[PBEsol+DMFT] (110) Ni4 Pd1 surface (I4/m), 12.0 Å thick film: coefficient of the T-linear term in the electronic heat capacity = 124.25 mJ/(mol K²)
[PBEsol+DMFT] Cr2 Ga1 N1 (R3m): coefficient of the T-linear term in the electronic heat capacity = 23.192 mJ/(mol K²)
[PBEsol+DMFT] Nb2 O8 Ti1 W1 (Cmmm): coefficient of the T-linear term in the electronic heat capacity = 17.22 mJ/(mol K²)
[PBEsol+DMFT] A15 V3Au (Pm-3n): coefficient of the T-linear term in the electronic heat capacity = 38.248 mJ/(mol K²)
[PBEsol+DMFT] Mg1 Sc2 Ti1 (P4/mmm): coefficient of the T-linear term in the electronic heat capacity = 9.788 mJ/(mol K²)
[PBEsol+DMFT] TaCo2Al (Fm-3m), -2.25% biaxial strain in the (001) plane, other dimensions held: coefficient of the T-linear term in the electronic heat capacity = 19.184 mJ/(mol K²)
[PBEsol+DMFT] B1 Co1 (Cmcm): coefficient of the T-linear term in the electronic heat capacity = 1.926 mJ/(mol K²); vs experiment: B1 Co1 (Pnma): Sommerfeld coefficient 0.66 mJ/(mol K²)
[PBEsol+DMFT] NiAu2 (Cmmm), Cmmm order: coefficient of the T-linear term in the electronic heat capacity = 11.373 mJ/(mol K²)
[PBEsol+DMFT] As2 Cu1 La2 Ni1 (P-6m2): coefficient of the T-linear term in the electronic heat capacity = 13.422 mJ/(mol K²)
[PBEsol+DMFT] Ag1 Sn1 Ti1 (F-43m), in the ScAgSn lattice: coefficient of the T-linear term in the electronic heat capacity = 15.396 mJ/(mol K²)
[PBEsol+DMFT] O1 Ti4 (Pm-3m), in the Zr4O lattice: coefficient of the T-linear term in the electronic heat capacity = 16.885 mJ/(mol K²)
[PBEsol+DMFT] NiPtRu6 (P4/nmm): coefficient of the T-linear term in the electronic heat capacity = 29.064 mJ/(mol K²)
[PBEsol+DMFT] Ni3InC (Pm-3m): coefficient of the T-linear term in the electronic heat capacity = 5.990 mJ/(mol K²)
[PBEsol+DMFT] Al1 Mg1 Pd1 Zr1 (F-43m): coefficient of the T-linear term in the electronic heat capacity = 4.040 mJ/(mol K²)
[PBEsol+DMFT] Re3 S4 Te4 Ti1 (R3m): coefficient of the T-linear term in the electronic heat capacity = 16.46 mJ/(mol K²)
[PBEsol+DMFT] TiNbO4, (110) film, about 7 Å thick ({100} on the underlying tetragonal axes), with S for the outermost O: coefficient of the T-linear term in the electronic heat capacity = 9.144 mJ/(mol K²)
[PBEsol+DMFT] Ga1 Si1 Ti1 (Cmcm), biaxially strained by -1.2% in the (001) plane: coefficient of the T-linear term in the electronic heat capacity = 4.344 mJ/(mol K²)
[PBEsol+DMFT] Ba1 Fe1 La1 Mg2 (P4/mmm), biaxially strained by +1% in the (001) plane: coefficient of the T-linear term in the electronic heat capacity = 13.425 mJ/(mol K²)
[PBEsol+DMFT] Nb1 Si1 (Pnma): coefficient of the T-linear term in the electronic heat capacity = 2.988 mJ/(mol K²)
[PBEsol+DMFT] CoPt3Al12 (P4/mmm): coefficient of the T-linear term in the electronic heat capacity = 20.85 mJ/(mol K²)
[PBEsol+DMFT] Sn1 Ta1 Ti2 (P4_2/mmc): coefficient of the T-linear term in the electronic heat capacity = 23.076 mJ/(mol K²)
[PBEsol+DMFT] Co2 Sb2 Zr1 (P-3m1): coefficient of the T-linear term in the electronic heat capacity = 12.355 mJ/(mol K²)
[PBEsol+DMFT] B1 Ru3 Zr1 (Pm-3m): coefficient of the T-linear term in the electronic heat capacity = 5.975 mJ/(mol K²)
[PBEsol+DMFT] Y2TiIn2 (Immm), on the lattice of Y2ScIn2: coefficient of the T-linear term in the electronic heat capacity = 23.705 mJ/(mol K²)